When Pd<sub>6</sub>ZnAl in Cmmm is calculated with DFT-r2SCAN, the elastic tensor component C<sub>11</sub> is 213 GPa, the elastic tensor component C<sub>12</sub> is 156 GPa, the elastic tensor component C<sub>13</sub> is 136 GPa, the elastic tensor component C<sub>22</sub> is 201 GPa, the elastic tensor component C<sub>23</sub> is 156 GPa and the elastic tensor component C<sub>33</sub> is 214 GPa.
When orthorhombic perovskite CaCrO<sub>3</sub> is calculated with r2SCAN+U, the elastic tensor component C<sub>11</sub> is 305 GPa, the elastic tensor component C<sub>12</sub> is 115 GPa, the elastic tensor component C<sub>13</sub> is 139 GPa, the elastic tensor component C<sub>22</sub> is 358 GPa, the elastic tensor component C<sub>23</sub> is 132 GPa and the elastic tensor component C<sub>33</sub> is 317 GPa.
We ran r2SCAN+rVV10 on ytterbium(II) bromide (YbBr<sub>2</sub>) in Pbca and found that its elastic tensor component C<sub>11</sub> is 61.5 GPa, its elastic tensor component C<sub>12</sub> is 17.1 GPa, its elastic tensor component C<sub>13</sub> is 21.4 GPa, its elastic tensor component C<sub>22</sub> is 44.1 GPa, its elastic tensor component C<sub>23</sub> is 26.8 GPa and its elastic tensor component C<sub>33</sub> is 71.7 GPa.
When Sr<sub>2</sub>MnSn<sub>2</sub>O<sub>8</sub> in C2/m is calculated with r2SCAN+U, the elastic tensor component C<sub>11</sub> is 171 GPa, the elastic tensor component C<sub>12</sub> is 67.1 GPa, the elastic tensor component C<sub>13</sub> is 74.1 GPa, the elastic tensor component C<sub>22</sub> is 230 GPa, the elastic tensor component C<sub>23</sub> is 103 GPa and the elastic tensor component C<sub>33</sub> is 176 GPa.